r²SCAN predicts that Y2ZnIn (space group P4/mmm) has a states at the Fermi level of 0.68 per eV per atom.
r²SCAN gives cubic MnRhIrGa (space group F$\bar{4}$3m, no. 216) a states at the Fermi level per eV per atom of its element (Mn 3d) of 0.33, a states at the Fermi level per eV per atom of its element (Rh 4d) of 0.63, a states at the Fermi level per eV per atom of its element (Ir 5d) of 0.63, a states at the Fermi level per eV per atom of its element (Ga 4s) of 0.022 and a states at the Fermi level per eV per atom of its element (Ga 4p) of 0.11.
r²SCAN predicts that hexagonal Zr$_3$IrAu$_2$Zn$_3$ (space group P$\bar{6}$2m, no. 189) has an absorption of a small sphere in water (400 to 700 nm) of 12 μm²/μm³ and an absorption of a small sphere in water (700 to 1350 nm) of 6.6 μm²/μm³.
r2SCAN shifted to the HSE06 gap + SOC gives tetragonal Fr$_2$RbTaPo$_4$ (space group I$\bar{4}$2m, no. 121) a refractive index at 589 nm (across c) of 2.85 and a refractive index at 589 nm (along c) of 2.88.
r2SCAN+rVV10 predicts that Pnma GeS(100) on Fmmm Cs2P3(111) has a work of separation of 0.370 J/m², a shortest distance across of 2.56 Å and an interface dipole of 1.59 eV.
PBEsol predicts that a neutral Zn-on-Ag antisite (14-fold site) in RhAg3Zn4 (space group P4/mmm) (32-atom cell, from the pure elements) has a defect formation energy of 0.11 eV.
r²SCAN predicts that Pt6ZnIn (space group P4/mmm) has a density of 18.11 g/cm³, an energy above competing phases of 5 meV/atom, a cohesive energy of 5.12 eV/atom and a states at Fermi level of 0.80 per eV per atom.
HSE06 gives orthorhombic YbCmSe$_3$ (space group Cmcm, no. 63) a calculated band gap of 0.89 eV.